- La3Ni7Rh2 in R-3m: DFT (r2SCAN) ΔE_hull 98 meV/atom, cohesive energy Ec 4.91 eV per atom, DOS(EF) 0.69 per eV per atom, band-structure Sommerfeld coefficient γ_band 19.6 mJ/(mol K²), mass per unit volume 9.09 g cm⁻³